DFT results

We ran GGA-PBEsol on WMo2N3 (No. 36) and found that its unit cell volume (24 atoms) is 236.6 Å³ and its volume per atom is 9.856 Å³.
We ran r2SCAN meta-GGA on AgSi4As3 (No. 215) and found that its unit cell volume (8 atoms) is 177.8 Å³.